DFT results

| Formula | Space group | Functional | Remark | Highest Γ-point phonon frequency [cm-1] |
|---|---|---|---|---|
| Zr3PdAu5Al3 | Imm2 | PET-OMat-S (machine-learned potential) | without LO-TO splitting | 226 |
| LaNi | Cmcm | r2SCAN | without LO-TO splitting | 122 |